DFT results

Crystal  Symmetry  Theory  Lowest zone-centre optic mode frequency (negative when imaginary) [cm-1]
tetragonal BaCdAu₂Ga  I4̄m2, tetragonal  PET-OMat-S (machine-learned potential)  38.70